Calculated properties

Q: What does HSE06 with spin-orbit coupling where it matters, over all directions give for MnAlSi [I4mm]?
A: The electron band mass is 1.01 m_0.

Task: estimate the r2SCAN+rVV10 result for RbPt₂Te₃ [R3̄m].
Answer: electron band mass 0.29 m_0

Task: estimate the r2SCAN+D3(BJ) result for C18H14N2S4 [P21/c] (+1% biaxial strain in the (100) plane) (remark: doubtful).
Answer: electron band mass 3.44 m_0

Q: What does r²SCAN give for LaMnN₂ [Pmmn]?
A: The electron band mass is 0.57 m_0.

Task: estimate the r²SCAN result for Ca3PClBr2 [P4/mmm].
Answer: electron band mass 0.43 m_0

Q: What does GGA-PBEsol give for Ga2Al4N3P3 [Cm] (+2% biaxial strain in the (100) plane) (remark: doubtful: the gap is so narrow that the bands may be inverted)?
A: The electron band mass is 0.29 m_0.

Q: What does r²SCAN give for C₂H₈CoN₂O₄Te₂ [P2₁/c] (pressurized to 8 GPa)?
A: The electron band mass is 0.86 m_0.

Task: estimate the GGA-PBEsol result for ScAl5N6 [P-4m2].
Answer: electron band mass 0.50 m_0

Q: What does r²SCAN give for RbCuPdS5 [P21/m]?
A: The electron band mass is 2.30 m_0.

Task: estimate the r2SCAN+rVV10 result for KAg₃TiS₄ [P4̄3m].
Answer: electron band mass 0.77 m_0

Task: estimate the vdW-DF-cx result for MgSn₂ZnO₄ [Imm2].
Answer: electron band mass 0.24 m_0

Q: What does r2SCAN+rVV10 give for Tl₂UPu₂S₆ [C2/m]?
A: The electron band mass is 5.50 m_0.

Q: What does r²SCAN give for K₂H₇P₃O₉ [P1̄]?
A: The electron band mass is 3.70 m_0.

Q: What does r2SCAN+D4 give for BeCd₄Se₃Te₂ [Imm2]?
A: The electron band mass is 0.12 m_0.

Q: What does r²SCAN give for TlSr2OsO6 [P1]?
A: The electron band mass is 4.30 m_0.

Task: estimate the r²SCAN result for K₂CdZnF₆ [Fm3̄m].
Answer: electron band mass 0.48 m_0

Q: What does GGA-PBEsol give for Li₂HgSnS₂Te₂ [C2] (remark: doubtful)?
A: The electron band mass is 0.22 m_0.

Task: estimate the HSE06+D3 result for C6I6 [P21/c] (-2.25% biaxial strain in the (001) plane).
Answer: electron band mass 0.60 m_0

Q: What does r2SCAN+rVV10 give for PdSeS [P2₁2₁2₁]?
A: The electron band mass is 0.46 m_0.

Q: What does r2SCAN+rVV10 give for BOF [Cm]?
A: The electron band mass is 1.50 m_0.

Task: estimate the PBEsol+D3(BJ) result for C₃₂H₃₄N₂O₂S₂ [P1̄] (remark: doubtful: the cell isn't fully relaxed).
Answer: electron band mass 2.40 m_0

Q: What does r²SCAN give for Na3Mg2OsO6 [C2/m]?
A: The electron band mass is 5.70 m_0.

Task: estimate the r²SCAN result for matlockite-type BaClF.
Answer: electron band mass 0.56 m_0

Q: What does r2SCAN+rVV10 give for Na₂TlAg₃Br₆ [C2/m]?
A: The electron band mass is 0.69 m_0.

Task: estimate the r2SCAN+rVV10 result for Ac₆MnSi₂S₁₄ [P3].
Answer: electron band mass 0.95 m_0

Q: What does HSE06+D3 give for CdI2-type HfSe₂?
A: The electron band mass is 0.46 m_0.

Q: What does r²SCAN give for La₃AuSiS₇ [P6₃]?
A: The electron band mass is 1.20 m_0.

Task: estimate the r²SCAN result for SnLa₂TiO₆ [P2₁/c].
Answer: electron band mass 0.73 m_0

Task: estimate the TASK result for Rb₃InH₆ [Fm3̄m].
Answer: electron band mass 0.40 m_0

Task: estimate the r2SCAN+rVV10 result for Na₂SrNpTe₄ [P2/m].
Answer: electron band mass 4.70 m_0

Q: What does TASK give for SrAg₂SiS₃Se [P1]?
A: The electron band mass is 0.35 m_0.

Task: estimate the r²SCAN result for K₁₀PbHf₃Mo₁₂O₄₈ [R3̄].
Answer: electron band mass 11.00 m_0